DFT results

Ho2FeSi3 (P63/mmc); DFT (PBE); unit-cell volume (Z = 4): 438.0 Å³
CuAu-ordered In0.5Ga0.5Sb; CHGNet 0.3.0 (machine-learned potential); unit-cell volume: 132.9 Å³; number of atoms in the cell: 4
Y4CaSrO8 (F-43m, cubic); DFT-LDA; unit-cell volume: 869.5 Å³; number of atoms in the cell: 56
RbEuF3 (Pnma); DFT (PBE); unit-cell volume: 423.4 Å³; number of formula units Z: 4
NpUNa2O6 (P2_1/c, monoclinic); r2SCAN+U; unit-cell volume: 281.2 Å³; number of atoms in the cell: 20; volume per atom: 14.06 Å³
Sc4O (Cmce, orthorhombic); r2SCAN meta-GGA; unit-cell volume (20 atoms): 387.0 Å³; volume per atom: 19.35 Å³
Hf2RuAl3 (P63/mmc); DFT (PBEsol); unit-cell volume: 197.6 Å³; number of formula units Z: 2
Al2MgGeN4 (I-42m, tetragonal); PET-OMat-S (machine-learned potential); unit-cell volume (Z = 2): 181.2 Å³; volume per atom: 11.32 Å³